Formula; Symmetry; Functional; Result
CuPdBiSe3; P212121; DFT (PBEsol); "unit-cell volume 526.6 Å³; number of atoms in the cell 24; volume per atom 21.94 Å³"
tetragonal PdNa2I2Br4; I4/mmm, no. 139; DFT-LDA; "unit-cell volume 521.9 Å³; number of formula units Z 2"
rhombohedral nickel carbodiimide; R-3m, no. 166; PET-OMat-S (machine-learned potential); "unit-cell volume (hexagonal axes) 118.1 Å³; number of formula units Z 3"
tetragonal CoMg2Si2O7; P-42_1m, no. 113; PBE+U; "unit-cell volume 289.9 Å³; number of formula units Z 2; volume per atom 12.08 Å³"
tetragonal CuCsO; I4/mmm, no. 139; DFT-LDA; "unit-cell volume 546.2 Å³; number of formula units Z 8"
trigonal CrZrAs2; P-3m1, no. 164; r2SCAN meta-GGA; "unit-cell volume 75.08 Å³; number of atoms in the cell 4"
orthorhombic Ru2YCP; Cmcm, no. 63; r2SCAN meta-GGA; "unit-cell volume (20 atoms) 291.2 Å³; volume per atom 14.56 Å³"
Pb2Zn3STe4; R3m; HSE06 hybrid DFT; "unit-cell volume (hexagonal axes) 987.4 Å³; number of atoms in the cell 30"
ErBiW2O9; Pnma; vdW-DF-cx; unit-cell volume (Z = 4) 703.6 Å³
HfPd5; P2/m; PET-MAD-S 1.6 (machine-learned potential); "unit-cell volume 93.93 Å³; number of formula units Z 1"
IrBi2; P-1; r²SCAN+D4; "unit-cell volume 311.8 Å³; number of formula units Z 4"
spinel ZnGa2O4; Fd-3m; r²SCANh; "unit-cell volume 572.3 Å³; number of formula units Z 8"
Ga3AlSb2As2; Cm; DFT (PBE); "unit-cell volume (16 atoms) 431.8 Å³; volume per atom 26.99 Å³"
Ga6PN5; Cm; SevenNet-l3i5 (machine-learned potential); "unit-cell volume 308.7 Å³; number of atoms in the cell 24; volume per atom 12.86 Å³"
tetragonal Cu2ZrSi2; I4/mmm, no. 139; r2SCAN meta-GGA; "unit-cell volume (Z = 2) 142.5 Å³; volume per atom 14.25 Å³"
hexagonal Rh3LuGe2; P6/mmm, no. 191; r2SCAN meta-GGA; "unit-cell volume 99.12 Å³; number of atoms in the cell 6"
pyrite-type silicon diarsenide; -; rev-vdW-DF2; "unit-cell volume 225.4 Å³; number of formula units Z 4"
PTeI; P3m1; optB86b-vdW; "unit-cell volume 88.41 Å³; number of formula units Z 1"
trigonal Al3As2Sb; P3m1, no. 156; DFT (PBE); "unit-cell volume 154.2 Å³; number of atoms in the cell 6; volume per atom 25.70 Å³"
hexagonal PtBa; P6_3/mmc, no. 194; PET-OMat-S (machine-learned potential); "unit-cell volume 126.4 Å³; number of formula units Z 2"
cubic ZnAu2Hf; Fm-3m, no. 225; r2SCAN meta-GGA; "unit-cell volume 279.5 Å³; number of atoms in the cell 16"
Ir2CoAl2; I4/mmm; HSE06 hybrid DFT; "unit-cell volume (10 atoms) 138.6 Å³; volume per atom 13.86 Å³"
Na3RuH7; P42/mnm; HSE06 hybrid DFT; unit-cell volume (Z = 4) 474.8 Å³
trigonal Mg3O2; P-3m1, no. 164; r2SCAN meta-GGA; "unit-cell volume 58.10 Å³; number of formula units Z 1; volume per atom 11.62 Å³"
tetragonal Au4La; I4/mmm, no. 139; MS-B86bl; "unit-cell volume 212.9 Å³; number of atoms in the cell 10"
orthorhombic NiYSi3; Cmmm, no. 65; r2SCAN meta-GGA; "unit-cell volume 325.0 Å³; number of atoms in the cell 20"
ScZnTlC2; P-4m2; RPBE; "unit-cell volume 91.82 Å³; number of formula units Z 1"
monoclinic ordered TiCl1.5IBr0.5; Pm, no. 6; optB88-vdW; "unit-cell volume (8 atoms) 233.6 Å³; volume per atom 29.20 Å³"
La4Ge2Br3Cl; Cm; PET-MAD-S 1.6+D3(BJ) (machine-learned potential); "unit-cell volume 640.9 Å³; number of formula units Z 2; volume per atom 32.05 Å³"
TiRuAgAl; I-4m2; PET-OMAD-S (machine-learned potential); unit-cell volume (Z = 2) 118.3 Å³
tetragonal GaFe2Ti3; P4/mmm, no. 123; DFT (PBEsol); "unit-cell volume 79.94 Å³; number of formula units Z 1"
tetragonal ordered Ba0.5Ca0.5ZrO3; P4/mmm, no. 123; BLYP; "unit-cell volume 151.7 Å³; number of atoms in the cell 10"